First-principles data

crystal	symmetry	case	functional	result
Y3SbO7	Cmcm	neutral Sb vacancy, Sb-rich	r²SCAN	unrelaxed formation energy 14.14 eV; change of net moment 3 μB
Ba5O15ScTi4	No. 8	neutral V_{Sc}, in the scandium-rich limit	r²SCAN	unrelaxed formation energy 14.90 eV
Ca3CuIrO6	No. 15	neutral V_{O}, 8f site at (0.05, 0.35, 0.04), O-rich conditions	r²SCAN	unrelaxed formation energy 3.89 eV; change of net moment 0.0 μB
InPd2Ti	No. 225	neutral V_{In}, in the indium-rich limit	r²SCAN	unrelaxed formation energy 2.67 eV; change of net moment 0.0 μB
Ga2LaPd2	No. 129	neutral V_{Pd}, lattice site 2a (0.75 0.25 0), μ_Pd at the Pd-rich limit	r²SCAN	unrelaxed formation energy 1.68 eV; change of net moment 0.0 μB
Cl5RbSn2	No. 140	neutral V_{Rb}, in the rubidium-rich limit	r²SCAN+rVV10	unrelaxed formation energy 5.44 eV
CrLa3O6S3W	No. 176	neutral V_{Cr}, in the chromium-rich limit	r²SCAN	unrelaxed formation energy 5.44 eV; change of net moment 2 μB
O4Pd3Sr	No. 223	neutral V_{O}, in the oxygen-rich limit	r²SCAN	unrelaxed formation energy 3.71 eV; change of net moment 0.0 μB
BiO7Ti8	No. 65	neutral V_{O}, O-rich chemical potentials, position 4j, (x, y, z) = (0, 0.18, 0.5)	r²SCAN	unrelaxed formation energy 5.95 eV
ErMn12	No. 119	neutral V_{Mn}, 8h position, fractional coordinates 0.25, 0.75, 0.25, under manganese-rich conditions	r²SCAN	unrelaxed formation energy 1.67 eV; change of net moment without 4f moments 4.6 μB
La2PdZn3	No. 25	neutral V_{La}, lattice site 1a (0 0 0), μ_La at the La-rich limit	r²SCAN	unrelaxed formation energy 3.16 eV; change of net moment 0.0 μB
Rh2As	Fm-3m	neutral As vacancy, As-rich	r²SCAN	unrelaxed formation energy 5.33 eV; change of net moment 0.0 μB
PtAg3	Pm-3m	neutral Ag vacancy, Ag-rich	r²SCAN	unrelaxed formation energy 1.28 eV
Ta5VC6	C2/m	neutral Ta vacancy, site 2a at 0 0 0, Ta-rich	r²SCAN	unrelaxed formation energy 4.79 eV; change of net moment 1.3 μB
hafnium pentatelluride (HfTe5)	No. 63	neutral V_{Hf}, in the hafnium-rich limit	r²SCAN+rVV10	unrelaxed formation energy 5.14 eV
Ti3GaC2	P63/mmc	neutral C vacancy, C-rich	r²SCAN	unrelaxed formation energy 3.09 eV; change of net moment 0.0 μB
Ga5Mn2	No. 127	neutral V_{Mn}, in the manganese-rich limit	r²SCAN	unrelaxed formation energy 1.02 eV; change of net moment -2.2 μB
LiNb3O8	P21/c	neutral Nb vacancy, site 4e at 0.25 0.75 0.43, Nb-rich	r²SCAN	unrelaxed formation energy 19.06 eV; change of net moment 1 μB
cubic quadruple perovskite Mn7O12Sr	-	neutral V_{Sr}, in the strontium-rich limit	r²SCAN+U	unrelaxed formation energy 8.07 eV; change of net moment -2 μB
B4RuU	No. 65	neutral V_{Ru}, in the ruthenium-rich limit	r²SCAN	unrelaxed formation energy 2.43 eV; change of net moment 0.5 μB
Heusler InPd2Y	-	neutral V_{Pd}, in the palladium-rich limit	r²SCAN	unrelaxed formation energy 1.21 eV; change of net moment 0.0 μB
NdZn11	I41/amd	neutral Zn vacancy, site 8d at 0 0 0.5, Zn-rich	r²SCAN	unrelaxed formation energy 0.79 eV
B4Mg2Ru5	No. 55	neutral V_{Mg}, in the magnesium-rich limit	r²SCAN	unrelaxed formation energy 3.18 eV; change of net moment 0.0 μB
Rh6SbSn3Sr	No. 187	neutral V_{Sr}, in the strontium-rich limit	r²SCAN	unrelaxed formation energy 3.53 eV; change of net moment 0.0 μB